Simulation summary

* orthorhombic N<sub>2</sub>Sc<sub>4</sub>Zr (space group Cmc2<sub>1</sub>, No. 36): r2SCAN meta-GGA unit cell volume (28 atoms) 475.4 Å³
* monoclinic Cu<sub>2</sub>La<sub>5</sub>Pd<sub>5</sub> (space group C2/m, No. 12): r2SCAN meta-GGA unit cell volume 564.2 Å³, number of atoms in the cell 24
* rhombohedral AlCr<sub>3</sub>Se<sub>8</sub>Zn<sub>2</sub> (space group R-3m, No. 166): r2SCAN meta-GGA volume of the conventional unit cell (hexagonal axes) 880.3 Å³, number of atoms in the cell 42, volume per atom 20.96 Å³
* tetragonal GaKSe<sub>2</sub> (space group I-42d, No. 122): DFT (PBE) unit cell volume 487.9 Å³, number of atoms in the cell 16
* tetragonal Al<sub>2</sub>MgSe<sub>4</sub> (space group I-4, No. 82): PET-OMAD-S (machine-learned potential) unit cell volume (Z = 2) 349.1 Å³
* tetragonal Ac<sub>2</sub>GaO<sub>6</sub>V (space group I4/m, No. 87): HSE06 hybrid DFT cell volume V 247.4 Å³, number of atoms in the cell 20
* tetragonal AlIn (space group P4/mmm, No. 123): SCAN volume of the conventional unit cell (2 atoms) 41.76 Å³
* tetragonal Nb<sub>2</sub>Sn (space group I4/mmm, No. 139): r2SCAN meta-GGA conventional cell volume (Z = 2) 114.8 Å³
* orthorhombic B<sub>4</sub>Fe<sub>2</sub>Nb (space group Immm, No. 71): r2SCAN meta-GGA unit cell volume 121.5 Å³, number of formula units Z 2
* BaNiCu2 (space group R-3m): DFT (PBEsol) unit cell volume (hexagonal axes) 239.1 Å³, number of atoms in the cell 12
* ZnYAl4 (space group P-3m1): r2SCAN meta-GGA conventional cell volume 224.0 Å³, number of atoms in the cell 12
* SrAgGaN (space group P4/nmm): optB88-vdW unit-cell volume 156.9 Å³, number of formula units Z 2
* trigonal antimony sulfobromide (SbSBr) (space group P3m1, No. 156): r2SCAN+D4 volume of the unit cell (Z = 1) 85.38 Å³
* diamond-cubic germanium: SevenNet-0 (machine-learned potential) unit cell volume 190.2 Å³, number of atoms in the cell 8
* C11b AlCr<sub>2</sub> (space group I4/mmm, No. 139): DFT-LDA volume of the unit cell (Z = 2) 71.53 Å³
* tetragonal CsMg<sub>2</sub>NaP<sub>2</sub> (space group P4mm, No. 99): HSE06 hybrid DFT cell volume 162.8 Å³, number of atoms in the cell 6
* ZrTi2S6 (space group C2/m): r2SCAN+rVV10 unit cell volume (18 atoms) 368.6 Å³, volume per atom 20.48 Å³
* tetragonal TiW<sub>3</sub> (space group P4/mmm, No. 123): DFT-LDA unit cell volume 60.79 Å³, number of formula units Z 1
* PbSrHf2O6 (space group Fm-3m): r2SCAN meta-GGA unit cell volume (40 atoms) 554.7 Å³
* orthorhombic CLiNSe (space group Pnma, No. 62): r2SCAN meta-GGA cell volume V 268.0 Å³, number of formula units Z 4
* monoclinic BN<sub>2</sub>Sc (space group P2<sub>1</sub>/m, No. 11): rev-vdW-DF2 cell volume V 79.43 Å³, number of formula units Z 2
* monoclinic Ga<sub>6</sub>P<sub>5</sub>Sb (space group Cm, No. 8): r2SCAN+rVV10 volume of the unit cell 514.0 Å³, number of formula units Z 2
* C15 Zn<sub>2</sub>Zr: r2SCAN meta-GGA unit-cell volume 396.0 Å³, number of atoms in the cell 24
* tetragonal CoPt<sub>4</sub> (space group I4/m, No. 87): DFT (PBEsol) conventional cell volume (Z = 2) 142.6 Å³